Calculated properties

Task: estimate the r2SCAN result for rhombohedral Al₆Au₁₂Mn (#148).
Answer: mean Bader charge (Mn) 1.06 e, mean Bader charge (Au) -1.06 e and mean Bader charge (Al) 1.95 e

Task: estimate the r2SCAN+U result for cubic CrF₆Fr₂Rb (#225).
Answer: mean Bader charge (Fr) 0.94 e, mean Bader charge (Rb) 0.90 e, mean Bader charge (Cr) 2.05 e and mean Bader charge (F) -0.80 e